Computed values

formula  symmetry  theory  remark  result
Tl2CdHfSe4  I-42m  DFT (PBEsol)  -  cell volume V (Z = 2) 431.8 Å³
LiMn<sub>2</sub>Te<sub>3</sub> (lithium manganese telluride)  #160  r2SCAN meta-GGA  -  unit-cell volume (hexagonal axes, Z = 3) 477.5 Å³; volume per atom 26.53 Å³
AgGa<sub>2</sub>O<sub>2</sub>(PO<sub>4</sub>)  #15  r2SCAN meta-GGA  -  cell volume (40 atoms) 506.8 Å³; volume per atom 12.67 Å³
Ba2Pt9Ag2Cd6  R-3m  r2SCAN meta-GGA  -  volume of the unit cell (hexagonal axes, 57 atoms) 1121 Å³
RbNa<sub>2</sub>InF<sub>6</sub> (rubidium sodium indium fluoride)  #146  r2SCAN meta-GGA  -  unit cell volume (hexagonal axes) 477.6 Å³; number of formula units Z 3
ZrMoS<sub>4</sub> (zirconium molybdenum sulfide)  #6  DFT-LDA  -  volume of the conventional unit cell (Z = 1) 109.3 Å³
L12 Ni<sub>3</sub>Si  -  r2SCAN meta-GGA  -  unit cell volume (Z = 1) 41.61 Å³
Ba<sub>3</sub>Pd<sub>4</sub>Ge<sub>4</sub> (barium palladium germanide)  #71  r2SCAN meta-GGA  -  conventional cell volume 526.7 Å³; number of formula units Z 2
Ga<sub>4</sub>PAs<sub>2</sub>Sb  #82  optB88-vdW  -  unit cell volume (16 atoms) 398.6 Å³
Sr-Au-Cu compound Sr<sub>2</sub>AuCu  #38  PET-MAD-S 1.6 (machine-learned potential)  -  volume of the unit cell (8 atoms) 230.1 Å³; volume per atom 28.77 Å³
As<sub>4</sub>SSe<sub>3</sub>I<sub>4</sub>  #6  PET-MAD-S 1.6+D3(BJ) (machine-learned potential)  -  unit-cell volume (12 atoms) 344.5 Å³
ordered Ge<sub>0.5</sub>Si<sub>0.5</sub>O<sub>2</sub>  #82  rigid-ion Morse (force field)  doubtful  conventional cell volume 226.4 Å³; number of atoms in the cell 12
V<sub>2</sub>Rh<sub>5</sub>Si (vanadium rhodium silicide)  #123  r2SCAN meta-GGA  -  cell volume V (8 atoms) 106.4 Å³
InAl4Sb5  Cm  OFR2  -  unit cell volume 601.4 Å³; number of formula units Z 2
K<sub>4</sub>Ba<sub>4</sub>Hg<sub>4</sub>BiSb<sub>3</sub>  #215  HSE06 hybrid DFT  -  volume of the conventional unit cell 586.3 Å³; number of formula units Z 1; volume per atom 36.65 Å³
Ca<sub>7</sub>CrN<sub>6</sub> (calcium chromium nitride)  #60  r2SCAN meta-GGA  -  cell volume 871.4 Å³; number of atoms in the cell 56
SrHgIn2Ge  I4mm  mBEEF  -  unit cell volume 265.2 Å³; number of formula units Z 2; volume per atom 26.52 Å³
Sr-Ag-Zn compound Sr<sub>8</sub>Ag<sub>2</sub>Zn  #8  r2SCAN meta-GGA  -  unit cell volume (Z = 2) 946.7 Å³
TiWC (titanium tungsten carbide)  #156  MACE-MPA-0 (machine-learned potential)  -  volume of the unit cell (Z = 1) 37.15 Å³
BaMg<sub>2</sub>AgSi (barium magnesium silver silicide)  #107  PET-OMAD-S (machine-learned potential)  -  cell volume V 245.3 Å³; number of atoms in the cell 10
Zr-Au-Pd-Al compound ZrAuPdAl  #216  r2SCAN+SOC  -  unit-cell volume (Z = 4) 275.9 Å³
ZrCoB<sub>4</sub> (zirconium cobalt boride)  #65  r2SCAN meta-GGA  -  conventional cell volume 209.3 Å³; number of atoms in the cell 24
HfTaC2  R-3m  DFT (PBEsol)  -  unit cell volume (hexagonal axes, 12 atoms) 138.3 Å³
HfGeO<sub>4</sub>  #123  WC  -  cell volume V (6 atoms) 60.00 Å³